First-principles data

HSE06 hybrid DFT predicts that the (1 1 0) α-ZrSi surface (8.3 Å slab) has a work function of 3.9 eV.

r²SCAN+rVV10 predicts that Rb2PaBr2Cl4 (I4/mmm, #139) has an energy above hull of 10 meV/atom, a cohesive energy of 4.06 eV/atom, a density of 3.98 g/cm³ and a formation energy with spin-orbit coupling of -2.199 eV/atom.

r²SCAN with HSE06 band edges gives a Mo vacancy defect (Vac(Mo)) in ordered W0.5Mo0.5O3 (Amm2, #38) (remark: From another starting structure this defect rearranged the whole cell, so a lower form exists, its energies are upper limits, and its levels may be wrong) a transition level above valence band (-1/-2) of 1.49 eV, a transition level below conduction band (-1/-2) of 1.24 eV, a transition level above valence band (-2/-6) of 2.48 eV and a transition level below conduction band (-2/-6) of 0.25 eV.

r²SCANh gives Bi2MgTiO6 (R3, #146) an electronic permittivity of 5.41, a lowest optical vibration at Γ of 77 cm⁻¹ and a highest vibration at Γ, with the longitudinal shift of 727 cm⁻¹.

r2SCAN meta-GGA gives BaPt(BO3)2 (R-3) an electronic permittivity of 4.12, an ionic permittivity of 4.88, a refractive index of 2.03, a birefringence of 0.323, a reflectance below the gap of 0.116 and an electronic polarisability of 15.2 Å³ per formula unit.

r²SCAN+SOC gives FeNbN (P4/nmm, #129) an orbital moments (spins along c, Nb) of -0.005 μB and an orbital moments (spins along a, Nb) of -0.012 μB.

r²SCAN+rVV10 with HSE06 band edges gives Hg on Zn's site in HgZn3Te4 (Pmn21) (site 4b at 0.25 0.34 0.49, in the growth that favours it most) a formation energy with Fermi level at valence band top (charge 0) of 0.07 eV.

r²SCAN+rVV10 with HSE06 band edges gives Cu(111)/Hf-terminated orthorhombic perovskite-type SrHfO3(101) an electron barrier of 2.77 eV.

r2SCAN meta-GGA gives ScPd5Al4 (P4/mmm, #123) a states at the Fermi level of 0.43 per eV per atom.

GW (G0W0 from r²SCAN) gives BiOS (I4/mmm) a theoretical band gap of 1.1 eV.

r²SCAN+rVV10 gives (H5O2)2(SeO4) (P-421c, #114) an electron density of states mass of 0.66 m_e, an effective density of conduction states at 300 K of 1.4e+19 per cm³, a distance to the next conduction band of 1.14 eV, a hole mass of 28 m_e, a hole density of states mass of 35 m_e and an effective density of valence states at 300 K of 5.3e+21 per cm³.

r2SCAN meta-GGA predicts that BaRh2Ga3 (Cmcm, #63) has a resistivity times mean free path along worst axis of 22.0 ×10⁻¹⁶ Ω m².

r2SCAN meta-GGA gives TaPd2Pt (I4/mmm, #139) (remark: metallic, and in good metals electrons carry most of the heat) a bulk over shear modulus of 2.53, a longitudinal sound speed of 4.87 km/s, a transverse sound speed of 2.48 km/s, a mean sound speed of 2.78 km/s, a Debye temperature of 333 K and a minimum lattice thermal conductivity of 0.89 W/(m K).

HSE06 hybrid DFT gives the C-F pair (C(Si)–F(i)) in α-quartz SiO2 (remark: some electrons of C_Si–F_i(-3) may be the host's own; C_Si–F_i(-3) may not be converged; C_Si–F_i can rearrange into a lower defect; some electrons of C_Si(-2) may be the host's own; the host may rearrange around C_Si(-2); F_i can rearrange into a lower defect) a binding energy (positive if they attract) (C_Si(-2) + F_i(-1) → C_Si–F_i(-3)) of -0.70 eV.

r2SCAN meta-GGA gives LaPd2PtGe (I4mm, #107) a bulk modulus of 131 GPa.

r²SCAN+rVV10 gives MnCo5Ga2 (I4/mmm) a density of 8.83 g/cm³, an energy above competing phases of 28 meV/atom, a cohesive energy of 4.44 eV/atom and a states at Fermi level of 0.26 per eV per atom.

r2SCAN meta-GGA predicts that La2Pt3ZnGe4 (P-4m2, #115) has a states at the Fermi level per eV per atom of its element (La 5d) of 0.48, a states at the Fermi level per eV per atom of its element (La 4f) of 0.098, a states at the Fermi level per eV per atom of its element (Pt 5d) of 0.22, a states at the Fermi level per eV per atom of its element (Zn 3d) of 0.011, a states at the Fermi level per eV per atom of its element (Ge 4s) of 0.057 and a states at the Fermi level per eV per atom of its element (Ge 4p) of 0.30.

r²SCAN+rVV10 gives K2ZrSnTe4 (P2/m, #10) a field gradient Vzz (Zr) of -6.01 ×10²¹ V/m², a field gradient's asymmetry (Zr) of 0.04, a quadrupole coupling size (Zr) of 25.6 MHz, a highest NQR line (Zr) of 7.67 MHz, a field gradient Vzz (Sn) of 1.94 ×10²¹ V/m² and a field gradient's asymmetry (Sn) of 0.19.

r²SCAN+SOC gives La2O2(O2) (Immm) a r2SCAN gap with the coupling of 3.41 eV.

r²SCAN shifted to the HSE06 gap predicts that MgBeS2 (I-42d, #122) has an onset of direct absorption at 1 per μm of 5.33 eV, a theoretical onset above band gap of 1.15 eV, an onset of direct absorption at 10 per μm of 5.67 eV, a direct absorption at 589 nm of 0.00 per μm and an efficiency of an ideal solar cell 0.5 μm thick by direct absorption of 0.0 %.

r2SCAN meta-GGA gives Ni7B (C2/m, #12) (remark: the magnetic order is undecided) a largest atomic moment of 0.83 μB, a magnetisation of 0.45 T, a size of the spin polarisation at Fermi level of 56 % and a lead of parallel spins over the best other order of 0.0 meV per magnetic atom.

r²SCAN+rVV10 predicts that the Cs(110)/BaPd(010) interface has a work of separation of 0.234 J/m², a shortest distance across of 4.44 Å and a contact potential of 0.00483 eV.

r2SCAN meta-GGA gives rock-salt BaO (Fm-3m, #225) (at p = 1 GPa) a volume of 21 Å³ per atom.

r²SCAN+rVV10 gives HgVO3 (P-1, #2) a vibrational free energy (50 K) of 64 meV/atom, a vibrational free energy (100 K) of 61 meV/atom, a vibrational free energy (200 K) of 46 meV/atom, a vibrational free energy (298 K) of 23 meV/atom, a vibrational free energy (600 K) of -82 meV/atom and a vibrational free energy (1000 K) of -276 meV/atom.

r²SCAN+rVV10 gives non-crystalline 64SnO2·36ZnO (remark: a learned potential made the glass) a harmonic heat capacity (100 K) of 0.175 J/(g K), a harmonic heat capacity (150 K) of 0.257 J/(g K), a harmonic heat capacity (200 K) of 0.320 J/(g K), a harmonic heat capacity (250 K) of 0.368 J/(g K), a harmonic heat capacity (300 K) of 0.402 J/(g K) and a harmonic heat capacity (400 K) of 0.446 J/(g K).

r2SCAN meta-GGA gives the (0 1 0) La2MgZnS5 surface (Cmc21, #36) (outermost layer S, subsurface S, from the bulk band edges) a surface electron affinity of 4.6 eV.

r2SCAN meta-GGA gives ZnPdF4 (I-4) a volume of 13 Å³ per atom.

r²SCAN+rVV10 gives YSnTe3 (C2/m) an elastic constant (C44) of 2.7 GPa, an elastic constant (C55) of 17.6 GPa, an elastic constant (C66) of 27.9 GPa, an elastic constant (C15) of -2.9 GPa, an elastic constant (C25) of -1.1 GPa and an elastic constant (C35) of 13.4 GPa.

r2SCAN meta-GGA predicts that Ti2Co3Zn (P4/mmm, #123) has a mean Bader basin volume (Ti) of 9.5 Å³, a mean Bader basin volume (Co) of 15.0 Å³ and a mean Bader basin volume (Zn) of 12.3 Å³.

r2SCAN meta-GGA predicts that Zn3(VO)2(PO4)4 (Fmm2, #42) has a density of 3.39 g/cm³.

r2SCAN meta-GGA predicts that the (1 0 0) Tb2FeGa8 surface (P4/mmm, #123) (outermost layer 5 Ga, subsurface Tb2FeGa3) has a work function of 4.4 eV.

r2SCAN meta-GGA predicts that Ag6Au5Ga (Immm, #71) has an interband ε2 (0.5 eV) of 88, an interband ε2 (0.75 eV) of 30, an interband ε2 (1 eV) of 18, an interband ε2 (1.25 eV) of 12, an interband ε2 (1.5 eV) of 9.2 and an interband ε2 (2 eV) of 6.0.